At the DFT (r2SCAN) level, CeP2O7 (Pca2_1) shows a unit cell volume of 665.6 Å³ and a number of formula units Z of 4.
At the optB86b-vdW level, Sn4GeSi3 (R3m) shows a unit cell volume (hexagonal axes) of 670.4 Å³, a number of atoms in the cell of 24 and a volume per atom of 27.94 Å³.
According to r2SCAN+U+rVV10, cobalt monoxide (P4/nmm) has a unit cell volume of 44.28 Å³ and a number of formula units Z of 2.
At the r2SCAN+rVV10 level, barium manganese arsenide (I4/mmm) shows a unit cell volume of 229.2 Å³ and a number of formula units Z of 2.